DFT results

Q: What does r²SCAN+U give for CrIrSbO6 (P42nm)?
A: The average volume per atom is 10.8 Å³/atom.